Calculated properties

We ran GGA-PBEsol on LaV2O6 (C2/m) (+3% biaxial strain in the (010) plane) and found that its longest distance from V to its first shell of neighbours is 1.949 Å and its strain normal to the (010) plane is -0.948 %.